When intermetallic Ca6Au3Zn in P21/m, monoclinic is calculated with r2SCAN, the free-carrier plasma frequency is 2.35 eV, the rms Fermi velocity ⟨v_F²⟩^(1/2) is 3.15 ×10⁵ m/s, the figure of merit ρ0λ is 30.5 ×10⁻¹⁶ Ω m², the lowest free-carrier plasma energy is 1.95 eV, the ħω_p (max) is 2.75 eV and the ρ × λ (best axis) is 24.0 ×10⁻¹⁶ Ω m².

We ran r2SCAN on intermetallic MnPt8Zn2 in C2/m, monoclinic and found that its calculated bandgap is 0.0 eV.

We ran r2SCAN with spin–orbit coupling on Na3AsF6 in P21/c, monoclinic and found that its spin splitting of the valence band is 0.00 meV, its spin-splitting coefficient αVB is 0.00 eV Å, its conduction-band spin splitting is 0.00 meV and its k-linear conduction-band spin-splitting coefficient is 0.00 eV Å.

We ran HSE06 on lithium calcium gallium arsenide (LiCa4GaAs4) in P21, monoclinic and found that its calculated lowest direct bandgap is 1.69 eV, its crystal density is 3.67 g/cm3 and its energy above the lowest-energy combination of other phases is 1 meV/atom.

We ran r2SCAN on platinum palladium nickel silicide (PtPdNi6Si4) in Pm, monoclinic and found that its calculated bandgap is 0.0 eV.

When thallium silver manganese bromide (Tl3AgMn2Br9) in P-3m1, trigonal is calculated with HSE06, the maximum magnitude of the atomic-sphere moment μ(Mn) is 4.37 Bohr magnetons and the maximum magnitude of the atomic-sphere moment μ(Ag) is 0.13 Bohr magnetons.

We ran AM05 on rubidium sodium barium phosphide (RbNaBa2P2) in P-4m2, tetragonal (remark: without LO-TO splitting) and found that its top zone-centre optical mode is 210 cm^-1.

When cubic ScB12 is calculated with r2SCAN, the bulk elastic modulus is 224 GPa.